Formula	Space group	Functional	ΔE_hull [meV per atom]	E_coh [eV/atom]	Density of states at the Fermi level [per eV per atom]	γ_band [mJ/(mol K²)]	Calculated density [g/cc]	ΔHf (incl. SOC) [eV/atom]
MgNi15Sn4	P4/mmm	DFT-r2SCAN	26	4.33	0.59	28.0	9.24	-0.106